Task: estimate the r2SCAN result for Mg2PdGa (space group P63/mmc).
Answer: R at λ = 450 nm 47 %, R at λ = 550 nm 63 %, R at λ = 633 nm 63 % and R at λ = 650 nm 62 %